DFT results

1. tetragonal BeP₂ (beryllium diphosphide) (P4₁2₁2), (001) slab, outermost layer BeP, subsurface 2 P: r2SCAN meta-GGA calculated gap at face 1.54 eV
2. LiN3 (C2/m), (11-1) surface, ending in N over LiN: r2SCAN meta-GGA calculated gap at face 4.14 eV
3. Y4N2Te3 (P21/c), (100) surface, ending in Te over Te and Y: r2SCAN+rVV10 calculated gap at face 1.71 eV
4. monoclinic TeO₂ (tellurium dioxide) (C2/c), (100) slab, outermost layer O, subsurface Te: r2SCAN+rVV10 calculated gap at face 2.92 eV
5. orthorhombic BeHg₂Te₃(110) slab (Cmc2₁), outermost layer Te, subsurface HgBeTe: r2SCAN+rVV10 calculated gap at face 0.81 eV
6. tetragonal ZnBaPF(102) slab (P4/nmm), outermost layer ZnF, subsurface Ba: r2SCAN meta-GGA calculated gap at face 0.72 eV
7. ferroelectric potassium dihydrogen phosphate(010) slab, outermost layer H, subsurface O and O: r2SCAN meta-GGA calculated gap at face 5.86 eV
8. monoclinic ZnCa₂AsN(100) slab (P2₁/m), outermost layer CaN, subsurface Ca: r2SCAN meta-GGA calculated gap at face 1.02 eV
9. monoclinic CaTa₂O₆ (calcium metatantalate) (C2/m), (010) slab, outermost layer CaTa₂O₆, subsurface CaTa₂O₆: r2SCAN meta-GGA calculated gap at face 4.18 eV
10. delafossite copper gallium oxide(01-15) slab (R-3m), outermost layer half a plane of Cu, subsurface O: r2SCAN meta-GGA calculated gap at face 1.06 eV